{"compound": "Zn4SeS3", "space_group": "P-43m", "method": "PBE+U", "unit cell volume [Å³]": 168.7, "number of formula units Z": 1, "volume per atom [Å³]": 21.09}
{"compound": "WPtCu", "space_group": "#129", "method": "HISS", "volume of the conventional unit cell (Z = 2) [Å³]": 84.79, "volume per atom [Å³]": 14.13}
{"compound": "CuFe₂SnC₂O₄F₁₂", "space_group": "#15", "method": "r²SCAN+rVV10", "unit cell volume (Z = 4) [Å³]": 1181, "volume per atom [Å³]": 13.42}
{"compound": "YPt₆B₂", "space_group": "#191", "method": "r2SCAN", "unit cell volume (9 atoms) [Å³]": 147.1, "volume per atom [Å³]": 16.34}
{"compound": "MnVO₃F₃", "space_group": "#146", "method": "PBEsol", "conventional cell volume (hexagonal axes, 24 atoms) [Å³]": 269.3}
{"compound": "Li₂Sn₃GeTe₆", "space_group": "#12", "method": "PET-OMAD-S (machine-learned potential)", "unit cell volume [Å³]": 643.5, "number of formula units Z": 2, "volume per atom [Å³]": 26.81}
{"compound": "B₅NPAs₃", "space_group": "#44", "method": "HSE06", "cell volume V (Z = 2) [Å³]": 229.6}
{"compound": "BiSeCl", "space_group": "P3m1", "method": "r²SCAN+D3(BJ)", "unit cell volume (3 atoms) [Å³]": 89.45}
{"compound": "Na₂In₂OSe₃", "space_group": "#5", "method": "HSE06", "cell volume V (16 atoms) [Å³]": 415.7}
{"compound": "CsPbI₂Br perovskite", "space_group": "#123", "method": "PET-OMAD-S (machine-learned potential)", "unit cell volume (5 atoms) [Å³]": 229.3}
{"compound": "HgZnSe₂", "space_group": "#122", "method": "r²SCAN+rVV10", "unit cell volume [Å³]": 406.7, "number of formula units Z": 4}
{"compound": "MoRu₂", "space_group": "#194", "method": "LDA", "cell volume V (Z = 2) [Å³]": 82.39, "volume per atom [Å³]": 13.73}
{"compound": "Zn₂CdO₃", "space_group": "#36", "method": "SevenNet-l3i5 (machine-learned potential)", "volume of the conventional unit cell [Å³]": 330.9, "number of atoms in the cell": 24, "volume per atom [Å³]": 13.79}
{"compound": "WAlSi", "space_group": "P3212", "method": "r2SCAN", "unit cell volume (9 atoms) [Å³]": 127.4}
{"compound": "sodium phosphanide (NaPH₂)", "space_group": "#70", "method": "r2SCAN", "cell volume V [Å³]": 1306, "number of formula units Z": 16}
{"compound": "Nb2MoZn", "space_group": "P4/mmm", "method": "AM05", "unit cell volume (Z = 1) [Å³]": 64.35}